Calculated properties

crystal; symmetry; functional; result
F6KRuTl; I-4m2; r²SCAN; "elastic constant C11 33.4 GPa; elastic constant C12 16.8 GPa; elastic constant C13 17.0 GPa; elastic constant C33 31.2 GPa; elastic constant C44 6.9 GPa; elastic constant C66 9.4 GPa"
C4Cl17Gd10; P-1; r2SCAN+rVV10; "elastic constant C24 3.7 GPa; elastic constant C25 -0.3 GPa; elastic constant C26 -12.6 GPa; elastic constant C34 -9.6 GPa; elastic constant C35 -6.3 GPa; elastic constant C36 2.7 GPa"
VO(OH)2; C2/c; r2SCAN+U+rVV10; "elastic constant C11 107 GPa; elastic constant C12 52.4 GPa; elastic constant C13 64.3 GPa; elastic constant C22 146 GPa; elastic constant C23 58.8 GPa; elastic constant C33 149 GPa"
MnHfV2O6; P1; r2SCAN+U; "elastic constant C45 0.2 GPa; elastic constant C46 2.3 GPa; elastic constant C56 -2.0 GPa"